Calculated properties

| compound | symmetry | system | method | remark | result | experimental value |
|---|---|---|---|---|---|---|
| triclinic C18H16Cl2N4Pd | P-1 | - | r²SCAN+rVV10 | - | mean Bader basin volume V_Bader of N 11.4 Å3; mean Bader basin volume V_Bader of H 6.1 Å3; mean Bader basin volume V_Bader of Pd 18.8 Å3; mean Bader basin volume V_Bader of C 10.7 Å3; mean Bader basin volume V_Bader of Cl 30.9 Å3 | - |
| orthorhombic NbNiB | Cmcm | - | r²SCAN | - | smallest boron–boron separation d_min 1.79 Å; shortest Ni–B bond length 2.25 Å; shortest Nb–B bond length 2.40 Å | - |
| monoclinic BiTe2 | C2/m | - | HSE06 + spin-orbit coupling | - | thermopower S (undoped, T = 300 K) -54 uV/K; thermopower S (undoped, T = 600 K) -22 uV/K; thermopower S (undoped, T = 900 K) 0 uV/K | - |
| Ag(110) grown on CuInS2(110) | - | - | r²SCAN+rVV10 | - | shortest nearest-neighbor distance across the interface 2.53 Å; potential step due to the interface dipole -0.790 eV | - |
| Ta3N5(110) grown on MoSe2(0001) | - | - | r²SCAN+rVV10 | - | work of separation (WoS) 0.519 J m⁻²; shortest nearest-neighbor distance across the interface 2.88 Å; potential step due to the interface dipole 0.528 eV | - |
| rhombohedral La2IrTe | R-3m | - | PBEsol | - | frequency of the lowest Γ-point optical mode (negative values denote imaginary frequencies) 76.79 cm⁻¹ | - |
| monoclinic In2AlP3 | C2/m | (001)-plane biaxial strain: +0.75% | PET-OMAD-S (machine-learned potential) | - | V/N 19.4 Å3/atom | - |
| Rb2GaVF6 | R-3m | - | r²SCAN+U | - | shortest V–F bond length 1.95 Å; shortest Ga–F bond length 2.46 Å; shortest Rb–F bond length 3.11 Å | - |
| tetragonal MgZr2Ti | P4/mmm | - | r²SCAN | - | 4d orbital population per Zr atom (occupied states) 3.4; band center ε_4d − E_F of occupied Zr states -1.29 eV; 3d orbital population per Ti atom (occupied states) 2.8; band center ε_3d − E_F of occupied Ti states -1.22 eV | - |
| ZnTa2N4 | Fd-3m | holes | r²SCAN + spin-orbit coupling | The undoped crystal's own electrons and holes change the coefficient by 10 μV/K or more up to 10¹⁸ per cm³ at 600 K and up to 10¹⁹ at 900 K, and the second set's often at heavier doping and lower temperature too. Those values, of which some even have their sign reversed, hang on the gap, and on giving electrons and holes the same relaxation time. r2SCAN usually makes a gap too narrow. HSE06 gives these bands a gap of 1.10 eV | maximum power factor per unit relaxation time (PF/τ) for Seebeck magnitudes ≥ 100 μV/K at room temperature 9.1 ×10¹⁰ W/(m K² s) | - |
| (116) tetragonal In2AlAs3 surface | I-4m2 | top layer In2AlAs3, then In2AlAs3 | r²SCAN+rVV10 | - | outward shift δz of outer In atoms with respect to mid-slab -0.43 Å; outward shift δz of outer Al atoms with respect to mid-slab -0.55 Å | - |
| δ-AuSn | - | +0.75% axial strain in the [0001] direction | r²SCAN | - | cell parameter a 4.352 Å; length of lattice vector c 5.626 Å; mass density 11.36 g/cm^3; average nearest-neighbor distance ⟨d_NN⟩ 2.846 Å; minimum distance from Au to its nearest neighbors 2.813 Å; first-shell Au bond distance (max.) 2.879 Å | unstrained AuSn (NiAs type, P63/mmc): a = 4.314, c = 5.512 Å; unstrained AuSn (δ, NiAs type, P63/mmc): density = 11.74 g/cm³ |
| trigonal Li2LaIrH8 | P-3 | - | r²SCAN | - | effective mass of electrons in the (001) plane 0.81 m0; effective electron mass in the c direction 0.55 m0 | - |
| hexagonal GaN(11-20)/cubic ZnS(110) interface, lattice match 2 | - | - | r²SCAN+rVV10 with HSE06 band edges | - | VBM of GaN relative to ZnS -0.564 eV; CBM of GaN relative to ZnS -0.768 eV | - |
| monoclinic Nb2VW2Mo4 | C2/m | - | r²SCAN | - | absorption cross section per unit volume of a small sphere in water from 400 to 700 nm 11 μm²/μm³; absorption cross section per unit volume of a small sphere in water from 700 to 1350 nm 3.8 μm²/μm³ | - |
| trigonal Sb5Te4 | P-3m1 | start: r²SCAN | G₀W₀@r²SCAN | - | hot-electron lifetime at 2 eV (G0W0) 7.7 fs; hot-electron inelastic mean free path at 2 eV calculated with G0W0 5.2 nm; τ_h at 2 eV (G₀W₀) 13.5 fs; G0W0 hole inelastic mean free path at 2 eV 10.3 nm; hot-electron inelastic mean free path at 5 eV calculated with G0W0 2.2 nm | - |
| cubic Ti6SnSb | Pm-3 | - | r²SCAN | - | C11 214 GPa; C12 63.2 GPa; C44 52.8 GPa | - |
| orthorhombic Sr7GeN6 | Pbcn | C-on-N substitution (C_{N}), crystallographic site 8d, x/a = 0.04, y/b = 0.4, z/c = 0.36 | r²SCAN with HSE06 band edges | - | (+/0) defect level above the top of the valence band 0.77 eV; (+/0) defect level below the bottom of the conduction band 1.38 eV; (0/-) defect level above the top of the valence band 1.48 eV; (0/-) defect level below the bottom of the conduction band 0.67 eV | - |
| rhombohedral InAsO3 | R3m | - | r²SCAN | - | in-plane (ab) hole effective mass 2.2 m0; c-axis hole effective mass 4.6 m0 | - |
| Ca4ZnO5 | I4 | - | r²SCAN | - | largest linear electro-optic coefficient 3.09 pm/V; (n³r)_max 22.4 pm/V; highest n³r normalized by the relative permittivity in the field direction 1.51 pm/V | - |
| Rb2Au3 | Immm | - | r²SCAN | - | principal component of the electric field gradient at the rubidium site -5.00 ×10²¹ V/m²; asymmetry parameter of the electric field gradient at Rb 0.31; magnitude of the Rb quadrupole coupling constant 16.2 MHz; highest ν_NQR(Rb) 8.21 MHz | - |
| tetragonal Mg2GeSe4 | I-42m | - | r²SCAN+rVV10 | - | energy above the ground-state hull 58 meV per atom; atomization energy per atom 3.58 eV per atom; mass density 3.83 g/cm^3 | - |
| rhombohedral ordered Cs0.375Rb0.125K0.5Cl | R-3m | - | r²SCAN+rVV10 | - | principal component of the electric field gradient at the cesium site -4.96 ×10²¹ V/m²; asymmetry parameter of the electric field gradient at Cs 0.42; magnitude of the Cs quadrupole coupling constant 0.411 MHz; highest ν_NQR(Cs) 0.086 MHz; principal component of the electric field gradient at the rubidium site -2.69 ×10²¹ V/m²; asymmetry parameter of the electric field gradient at Rb 0.00 | - |
| (110) orthorhombic YAgZrS4 surface | Imma | top layer a half layer of Ag, then S | r²SCAN | - | surface energy averaged over both terminations 0.53 J m⁻²; average of the principal surface stresses (mean of both faces, tension positive) -0.1 N/m | - |
| Sc4SbSe2 | Cmcm | - | r²SCAN | - | principal component of the electric field gradient at the antimony site 11.5 ×10²¹ V/m²; asymmetry parameter of the electric field gradient at Sb 0.79; magnitude of the Sb quadrupole coupling constant 151 MHz; highest ν_NQR(Sb) 41.2 MHz; principal component of the electric field gradient at the selenium site -3.54 ×10²¹ V/m²; asymmetry parameter of the electric field gradient at Se 0.45 | - |
| tetragonal ordered AlAs0.5Sb0.5 | P-4m2 | (001)-plane biaxial strain: -1.2% | HSE06 | without LO-TO splitting | highest-frequency Γ mode without LO–TO splitting 374 cm⁻¹ | - |
| cubic Au2Pb | Fd-3m | - | r²SCAN | - | imaginary part of the interband dielectric function at 3 eV 13; imaginary part of the interband dielectric function at 5 eV 7.0 | - |
| orthorhombic Cr2PdNi3P3 | Amm2 | - | r²SCAN | - | ΔE_f -0.56 eV per atom | - |
| K2MgU2Te6 | C2/m | - | r²SCAN+rVV10 | - | ΔE_f -1.10 eV per atom | - |
| tetragonal Ba2Sr2P2O | I4/mmm | under biaxial strain of +2% in the (001) plane, other dimensions fixed | r²SCAN | without LO-TO splitting | highest-frequency Γ mode without LO–TO splitting 304 cm⁻¹ | - |
| hexagonal BaAgBi | P63/mmc | - | r²SCAN+rVV10 | - | calculated E_g 0.00 eV | - |
| tetragonal ordered Mg0.25Cd0.25Zn0.5Se | I-42m | - | r²SCAN and r²SCAN+rVV10 | signs depend on the cell's orientation | lattice contribution to the linear electro-optic coefficient r63 -0.44 pm/V; lattice contribution to the linear electro-optic coefficient r41 -0.23 pm/V | - |